r2SCAN run on MnIr2Ga8 [C2/m] finished: states at the Fermi level = 0.24 per eV per atom